Simulation summary

| formula | symmetry | functional | result |
|---|---|---|---|
| Fe3Co | Pmma | r²SCAN | plasma frequency ω_p 6.13 eV; r.m.s. Fermi speed 7.17 ×10⁵ m/s; interconnect figure of merit ρλ 11.0 ×10⁻¹⁶ Ω m²; lowest plasma frequency ω_p 6.00 eV; largest principal plasma frequency 6.31 eV; resistivity × MFP along the best axis 9.77 ×10⁻¹⁶ Ω m² |
| YbRuRhGe2 | I-4m2, #119 | r²SCAN | plasma frequency ω_p 3.65 eV; r.m.s. Fermi speed 3.47 ×10⁵ m/s; interconnect figure of merit ρλ 15.3 ×10⁻¹⁶ Ω m²; lowest plasma frequency ω_p 3.39 eV; largest principal plasma frequency 4.12 eV; resistivity × MFP along the best axis 12.0 ×10⁻¹⁶ Ω m² |
| Mn2C | Pnnm, #58 | r²SCAN | plasma frequency ω_p 4.32 eV; r.m.s. Fermi speed 4.10 ×10⁵ m/s; interconnect figure of merit ρλ 11.3 ×10⁻¹⁶ Ω m²; lowest plasma frequency ω_p 4.02 eV; largest principal plasma frequency 4.55 eV; resistivity × MFP along the best axis 10.9 ×10⁻¹⁶ Ω m² |
| Cs2K(CO3)2 | C2/m, #12 | r²SCAN | plasma frequency ω_p 0.44 eV; r.m.s. Fermi speed 0.37 ×10⁵ m/s; interconnect figure of merit ρλ 97.1 ×10⁻¹⁶ Ω m²; lowest plasma frequency ω_p 0.32 eV; largest principal plasma frequency 0.53 eV; resistivity × MFP along the best axis 68.2 ×10⁻¹⁶ Ω m² |
| Y3RuGa3 | C2/m, #12 | r²SCAN | plasma frequency ω_p 2.24 eV; r.m.s. Fermi speed 2.48 ×10⁵ m/s; interconnect figure of merit ρλ 27.3 ×10⁻¹⁶ Ω m²; lowest plasma frequency ω_p 1.46 eV; largest principal plasma frequency 3.10 eV; resistivity × MFP along the best axis 15.1 ×10⁻¹⁶ Ω m² |
| La6Ge3SeS2 | C2/m, #12 | r2SCAN+rVV10 | plasma frequency ω_p 1.31 eV; r.m.s. Fermi speed 3.16 ×10⁵ m/s; interconnect figure of merit ρλ 101 ×10⁻¹⁶ Ω m²; lowest plasma frequency ω_p 1.07 eV; largest principal plasma frequency 1.46 eV; resistivity × MFP along the best axis 82.2 ×10⁻¹⁶ Ω m² |
| Ca3ZnGe3 | C2/m, #12 | r²SCAN | plasma frequency ω_p 1.39 eV; r.m.s. Fermi speed 2.98 ×10⁵ m/s; interconnect figure of merit ρλ 85.1 ×10⁻¹⁶ Ω m²; lowest plasma frequency ω_p 1.10 eV; largest principal plasma frequency 1.64 eV; resistivity × MFP along the best axis 70.1 ×10⁻¹⁶ Ω m² |
| V4AlC2P | P-6m2, #187 | r²SCAN | plasma frequency ω_p 3.04 eV; r.m.s. Fermi speed 3.24 ×10⁵ m/s; interconnect figure of merit ρλ 18.9 ×10⁻¹⁶ Ω m²; lowest plasma frequency ω_p 1.68 eV; largest principal plasma frequency 3.54 eV; resistivity × MFP along the best axis 14.2 ×10⁻¹⁶ Ω m² |
| BaSr2Al2Sb4 | C2/m, #12 | r2SCAN+rVV10 | plasma frequency ω_p 0.70 eV; r.m.s. Fermi speed 3.47 ×10⁵ m/s; interconnect figure of merit ρλ 365 ×10⁻¹⁶ Ω m²; lowest plasma frequency ω_p 0.39 eV; largest principal plasma frequency 0.86 eV; resistivity × MFP along the best axis 270 ×10⁻¹⁶ Ω m² |
| InSn | Cmmm, #65 | r²SCAN | plasma frequency ω_p 10.09 eV; r.m.s. Fermi speed 14.7 ×10⁵ m/s; interconnect figure of merit ρλ 7.39 ×10⁻¹⁶ Ω m²; lowest plasma frequency ω_p 9.54 eV; largest principal plasma frequency 10.69 eV; resistivity × MFP along the best axis 6.82 ×10⁻¹⁶ Ω m² |
| TiPtCuIn | F-43m, #216 | r²SCAN | plasma frequency ω_p 2.38 eV; r.m.s. Fermi speed 2.89 ×10⁵ m/s; interconnect figure of merit ρλ 26.5 ×10⁻¹⁶ Ω m² |
| Ru3Ir | Pmm2, #25 | r²SCAN | plasma frequency ω_p 8.20 eV; r.m.s. Fermi speed 6.80 ×10⁵ m/s; interconnect figure of merit ρλ 5.14 ×10⁻¹⁶ Ω m²; lowest plasma frequency ω_p 7.77 eV; largest principal plasma frequency 8.50 eV; resistivity × MFP along the best axis 4.59 ×10⁻¹⁶ Ω m² |
| Au4In3Si | Pmm2 | r²SCAN | plasma frequency ω_p 6.28 eV; r.m.s. Fermi speed 10.1 ×10⁵ m/s; interconnect figure of merit ρλ 13.1 ×10⁻¹⁶ Ω m²; lowest plasma frequency ω_p 5.08 eV; largest principal plasma frequency 6.82 eV; resistivity × MFP along the best axis 11.2 ×10⁻¹⁶ Ω m² |
| Sn4SbSe7 | Cm | r2SCAN+rVV10 | plasma frequency ω_p 1.29 eV; r.m.s. Fermi speed 2.41 ×10⁵ m/s; interconnect figure of merit ρλ 75.7 ×10⁻¹⁶ Ω m²; lowest plasma frequency ω_p 0.76 eV; largest principal plasma frequency 1.70 eV; resistivity × MFP along the best axis 46.0 ×10⁻¹⁶ Ω m² |
| Ni2InGa | P4/mmm, #123 | r²SCAN | plasma frequency ω_p 6.54 eV; r.m.s. Fermi speed 7.35 ×10⁵ m/s; interconnect figure of merit ρλ 8.61 ×10⁻¹⁶ Ω m²; lowest plasma frequency ω_p 5.94 eV; largest principal plasma frequency 6.82 eV; resistivity × MFP along the best axis 7.83 ×10⁻¹⁶ Ω m² |
| TiVPd14 | P4/mmm | r²SCAN | plasma frequency ω_p 4.01 eV; r.m.s. Fermi speed 2.99 ×10⁵ m/s; interconnect figure of merit ρλ 10.8 ×10⁻¹⁶ Ω m²; lowest plasma frequency ω_p 3.42 eV; largest principal plasma frequency 4.28 eV; resistivity × MFP along the best axis 9.65 ×10⁻¹⁶ Ω m² |
| anti-ThCr2Si2-type Gd2BiO2 | - | r²SCAN | plasma frequency ω_p 4.61 eV; r.m.s. Fermi speed 11.6 ×10⁵ m/s; interconnect figure of merit ρλ 26.8 ×10⁻¹⁶ Ω m²; largest principal plasma frequency 5.64 eV; resistivity × MFP along the best axis 17.9 ×10⁻¹⁶ Ω m² |
| La3Cu2Zn | P4/mmm, #123 | r²SCAN | plasma frequency ω_p 4.55 eV; r.m.s. Fermi speed 4.80 ×10⁵ m/s; interconnect figure of merit ρλ 13.0 ×10⁻¹⁶ Ω m²; lowest plasma frequency ω_p 4.12 eV; largest principal plasma frequency 4.75 eV; resistivity × MFP along the best axis 12.0 ×10⁻¹⁶ Ω m² |
| Ba2Au4SnGe3 | P-4m2, #115 | r²SCAN | plasma frequency ω_p 4.63 eV; r.m.s. Fermi speed 7.02 ×10⁵ m/s; interconnect figure of merit ρλ 16.6 ×10⁻¹⁶ Ω m²; lowest plasma frequency ω_p 3.48 eV; largest principal plasma frequency 5.11 eV; resistivity × MFP along the best axis 13.4 ×10⁻¹⁶ Ω m² |
| La3Ag11 | Immm, #71 | r²SCAN | plasma frequency ω_p 3.50 eV; r.m.s. Fermi speed 4.41 ×10⁵ m/s; interconnect figure of merit ρλ 19.5 ×10⁻¹⁶ Ω m²; lowest plasma frequency ω_p 2.94 eV; largest principal plasma frequency 4.36 eV; resistivity × MFP along the best axis 13.2 ×10⁻¹⁶ Ω m² |
| La6Ge2Te3Se | C2/m, #12 | r2SCAN+rVV10 | plasma frequency ω_p 3.08 eV; r.m.s. Fermi speed 5.58 ×10⁵ m/s; interconnect figure of merit ρλ 29.9 ×10⁻¹⁶ Ω m²; lowest plasma frequency ω_p 2.84 eV; largest principal plasma frequency 3.21 eV; resistivity × MFP along the best axis 27.6 ×10⁻¹⁶ Ω m² |
| Mg2Ag3Zn | Cmmm, #65 | r²SCAN | plasma frequency ω_p 7.59 eV; r.m.s. Fermi speed 12.3 ×10⁵ m/s; interconnect figure of merit ρλ 10.9 ×10⁻¹⁶ Ω m²; lowest plasma frequency ω_p 7.33 eV; largest principal plasma frequency 8.08 eV; resistivity × MFP along the best axis 9.74 ×10⁻¹⁶ Ω m² |
| Zr3Cu2Ga4 | C2/m, #12 | r²SCAN | plasma frequency ω_p 3.15 eV; r.m.s. Fermi speed 4.08 ×10⁵ m/s; interconnect figure of merit ρλ 21.4 ×10⁻¹⁶ Ω m²; lowest plasma frequency ω_p 2.77 eV; largest principal plasma frequency 3.46 eV; resistivity × MFP along the best axis 18.2 ×10⁻¹⁶ Ω m² |
| PdSnSe | P213, #198 | r²SCAN | plasma frequency ω_p 0.85 eV; r.m.s. Fermi speed 2.18 ×10⁵ m/s; interconnect figure of merit ρλ 158 ×10⁻¹⁶ Ω m² |